calcium magnesium antimonide (CaMg5Sb4) [P-3m1] by r²SCAN+rVV10 -> heat capacity at 50 K and constant volume 84 J/(mol K), heat capacity at 100 K and constant volume 164 J/(mol K), heat capacity at 200 K and constant volume 221 J/(mol K), heat capacity at 298 K and constant volume 236 J/(mol K), heat capacity at 600 K and constant volume 246 J/(mol K), heat capacity at 1000 K and constant volume 248 J/(mol K)
VKP2S7 [C2] by DFT (r2SCAN) -> heat capacity at 50 K and constant volume 70 J/(mol K), heat capacity at 100 K and constant volume 135 J/(mol K), heat capacity at 200 K and constant volume 205 J/(mol K), heat capacity at 298 K and constant volume 235 J/(mol K), heat capacity at 600 K and constant volume 263 J/(mol K), heat capacity at 1000 K and constant volume 270 J/(mol K)
CN [Pnnm] by DFT (r2SCAN) -> heat capacity at 50 K and constant volume 0.2 J/(mol K), heat capacity at 100 K and constant volume 1.2 J/(mol K), heat capacity at 200 K and constant volume 7.8 J/(mol K), heat capacity at 298 K and constant volume 16.0 J/(mol K), heat capacity at 600 K and constant volume 34.2 J/(mol K), heat capacity at 1000 K and constant volume 43.0 J/(mol K)
nickel manganese tin oxide (Ni2MnSnO6) [R3] by r²SCAN+U -> heat capacity at 50 K and constant volume 15 J/(mol K), heat capacity at 100 K and constant volume 60 J/(mol K), heat capacity at 200 K and constant volume 142 J/(mol K), heat capacity at 298 K and constant volume 187 J/(mol K), heat capacity at 600 K and constant volume 230 J/(mol K), heat capacity at 1000 K and constant volume 242 J/(mol K)
half-Heusler BiPdLa by r²SCAN+rVV10 -> heat capacity at 50 K and constant volume 41.1 J/(mol K), heat capacity at 100 K and constant volume 63.3 J/(mol K), heat capacity at 200 K and constant volume 71.7 J/(mol K), heat capacity at 298 K and constant volume 73.5 J/(mol K), heat capacity at 600 K and constant volume 74.4 J/(mol K), heat capacity at 1000 K and constant volume 74.7 J/(mol K)
calcium nickel fluoride (CaNiF6) [R-3] by r²SCAN+U -> heat capacity at 50 K and constant volume 34.4 J/(mol K), heat capacity at 100 K and constant volume 73.6 J/(mol K), heat capacity at 200 K and constant volume 130.4 J/(mol K), heat capacity at 298 K and constant volume 159.2 J/(mol K), heat capacity at 600 K and constant volume 187.2 J/(mol K), heat capacity at 1000 K and constant volume 195.2 J/(mol K)
RbYSe2O6 [Pnma] by DFT (r2SCAN) -> heat capacity at 50 K and constant volume 58 J/(mol K), heat capacity at 100 K and constant volume 110 J/(mol K), heat capacity at 200 K and constant volume 166 J/(mol K), heat capacity at 298 K and constant volume 196 J/(mol K), heat capacity at 600 K and constant volume 231 J/(mol K), heat capacity at 1000 K and constant volume 242 J/(mol K)
monoclinic bismuth manganese trioxide (BiMnO3) [C2/c] by r²SCAN+U -> heat capacity at 50 K and constant volume 21.5 J/(mol K), heat capacity at 100 K and constant volume 47.0 J/(mol K), heat capacity at 200 K and constant volume 84.5 J/(mol K), heat capacity at 298 K and constant volume 102.0 J/(mol K), heat capacity at 600 K and constant volume 118.0 J/(mol K), heat capacity at 1000 K and constant volume 122.5 J/(mol K)
Cr3Ir [Pm-3n] by DFT (r2SCAN) -> heat capacity at 50 K and constant volume 18.8 J/(mol K), heat capacity at 100 K and constant volume 54.4 J/(mol K), heat capacity at 200 K and constant volume 84.0 J/(mol K), heat capacity at 298 K and constant volume 92.0 J/(mol K), heat capacity at 600 K and constant volume 97.6 J/(mol K), heat capacity at 1000 K and constant volume 99.2 J/(mol K)
Zn2Sr2O2TeS [P3m1] by DFT (r2SCAN) -> heat capacity at 50 K and constant volume 57.6 J/(mol K), heat capacity at 100 K and constant volume 114.4 J/(mol K), heat capacity at 200 K and constant volume 162.4 J/(mol K), heat capacity at 298 K and constant volume 180.0 J/(mol K), heat capacity at 600 K and constant volume 194.4 J/(mol K), heat capacity at 1000 K and constant volume 197.6 J/(mol K)
titanium tungsten oxide (TiWO4) [P2/m] by r²SCAN+U -> heat capacity at 50 K and constant volume 14.4 J/(mol K), heat capacity at 100 K and constant volume 42.0 J/(mol K), heat capacity at 200 K and constant volume 88.2 J/(mol K), heat capacity at 298 K and constant volume 112.8 J/(mol K), heat capacity at 600 K and constant volume 138.6 J/(mol K), heat capacity at 1000 K and constant volume 145.2 J/(mol K)
MgSbF5 [P21/c] by DFT (r2SCAN) -> heat capacity at 50 K and constant volume 30.8 J/(mol K), heat capacity at 100 K and constant volume 74.2 J/(mol K), heat capacity at 200 K and constant volume 127.4 J/(mol K), heat capacity at 298 K and constant volume 149.1 J/(mol K), heat capacity at 600 K and constant volume 167.3 J/(mol K), heat capacity at 1000 K and constant volume 172.2 J/(mol K)
half-Heusler AlLiGe by DFT (r2SCAN) -> heat capacity at 50 K and constant volume 9.6 J/(mol K), heat capacity at 100 K and constant volume 30.3 J/(mol K), heat capacity at 200 K and constant volume 56.1 J/(mol K), heat capacity at 298 K and constant volume 65.1 J/(mol K), heat capacity at 600 K and constant volume 72.3 J/(mol K), heat capacity at 1000 K and constant volume 73.8 J/(mol K)
yttrium protactinium sulfide (YPaS4) [C2/m] by r²SCAN+rVV10 -> heat capacity at 50 K and constant volume 35.4 J/(mol K), heat capacity at 100 K and constant volume 81.0 J/(mol K), heat capacity at 200 K and constant volume 124.2 J/(mol K), heat capacity at 298 K and constant volume 137.4 J/(mol K), heat capacity at 600 K and constant volume 146.4 J/(mol K), heat capacity at 1000 K and constant volume 148.2 J/(mol K)
CoTeO4 [P2/m] by r²SCAN+U+rVV10 -> heat capacity at 50 K and constant volume 16.2 J/(mol K), heat capacity at 100 K and constant volume 40.2 J/(mol K), heat capacity at 200 K and constant volume 84.0 J/(mol K), heat capacity at 298 K and constant volume 110.4 J/(mol K), heat capacity at 600 K and constant volume 137.4 J/(mol K), heat capacity at 1000 K and constant volume 145.2 J/(mol K)
CaYCuTe3 [P21/m] by r²SCAN+rVV10 -> heat capacity at 50 K and constant volume 69.6 J/(mol K), heat capacity at 100 K and constant volume 117.6 J/(mol K), heat capacity at 200 K and constant volume 140.4 J/(mol K), heat capacity at 298 K and constant volume 145.2 J/(mol K), heat capacity at 600 K and constant volume 148.8 J/(mol K), heat capacity at 1000 K and constant volume 149.4 J/(mol K)
GdOBr (gadolinium oxide bromide) [P4/nmm] by r²SCAN+rVV10 -> heat capacity at 50 K and constant volume 23.4 J/(mol K), heat capacity at 100 K and constant volume 41.7 J/(mol K), heat capacity at 200 K and constant volume 58.5 J/(mol K), heat capacity at 298 K and constant volume 65.7 J/(mol K), heat capacity at 600 K and constant volume 72.3 J/(mol K), heat capacity at 1000 K and constant volume 73.8 J/(mol K)
L21 InCu2La by DFT (r2SCAN) -> heat capacity at 50 K and constant volume 55.6 J/(mol K), heat capacity at 100 K and constant volume 84.0 J/(mol K), heat capacity at 200 K and constant volume 95.2 J/(mol K), heat capacity at 298 K and constant volume 97.6 J/(mol K), heat capacity at 600 K and constant volume 99.2 J/(mol K), heat capacity at 1000 K and constant volume 99.6 J/(mol K)
TiFeSbO6 [P42nm] by r²SCAN+U -> heat capacity at 50 K and constant volume 14.4 J/(mol K), heat capacity at 100 K and constant volume 54.9 J/(mol K), heat capacity at 200 K and constant volume 125.1 J/(mol K), heat capacity at 298 K and constant volume 164.7 J/(mol K), heat capacity at 600 K and constant volume 206.1 J/(mol K), heat capacity at 1000 K and constant volume 217.8 J/(mol K)
Li2B2S5 [Cmcm] by DFT (r2SCAN) -> heat capacity at 50 K and constant volume 37.8 J/(mol K), heat capacity at 100 K and constant volume 86.4 J/(mol K), heat capacity at 200 K and constant volume 145.8 J/(mol K), heat capacity at 298 K and constant volume 174.6 J/(mol K), heat capacity at 600 K and constant volume 207.0 J/(mol K), heat capacity at 1000 K and constant volume 217.8 J/(mol K)
Cs2Th(NO3)6 [P21/c] by DFT (r2SCAN) -> heat capacity at 50 K and constant volume 151 J/(mol K), heat capacity at 100 K and constant volume 270 J/(mol K), heat capacity at 200 K and constant volume 362 J/(mol K), heat capacity at 298 K and constant volume 427 J/(mol K), heat capacity at 600 K and constant volume 556 J/(mol K), heat capacity at 1000 K and constant volume 621 J/(mol K)
Yb-Ga compound YbGa4 [C2/m] by DFT (r2SCAN) -> heat capacity at 50 K and constant volume 56.0 J/(mol K), heat capacity at 100 K and constant volume 93.0 J/(mol K), heat capacity at 200 K and constant volume 114.5 J/(mol K), heat capacity at 298 K and constant volume 120.0 J/(mol K), heat capacity at 600 K and constant volume 123.5 J/(mol K), heat capacity at 1000 K and constant volume 124.5 J/(mol K)
barium manganese sulfide (Ba3Mn2S7) [I4/mmm] by DFT (r2SCAN) -> heat capacity at 50 K and constant volume 107 J/(mol K), heat capacity at 100 K and constant volume 206 J/(mol K), heat capacity at 200 K and constant volume 269 J/(mol K), heat capacity at 298 K and constant volume 284 J/(mol K), heat capacity at 600 K and constant volume 295 J/(mol K), heat capacity at 1000 K and constant volume 298 J/(mol K)
Na2HPO4·H2O [P-1] by DFT (r2SCAN) -> heat capacity at 50 K and constant volume 29 J/(mol K), heat capacity at 100 K and constant volume 77 J/(mol K), heat capacity at 200 K and constant volume 130 J/(mol K), heat capacity at 298 K and constant volume 162 J/(mol K), heat capacity at 600 K and constant volume 212 J/(mol K), heat capacity at 1000 K and constant volume 239 J/(mol K)